Simulation summary

r²SCAN+rVV10 gives neptunium-237 Mössbauer spectra of monoclinic NpGe₂F₈ [C2/m] an isomeric shift of Np referred to NpAl₂ of 0.00 mm/s. DFT-r2SCAN gives neptunium-237 Mössbauer spectra of rhombohedral InGa₂NpI₆ [R3] an isomeric shift of Np referred to NpAl₂ of 28 mm/s. DFT-r2SCAN predicts that the 237Np Mössbauer spectrum of TlNp2Cl7 [C2/m] has an isomeric shift of Np referred to NpAl₂ of 32 mm/s.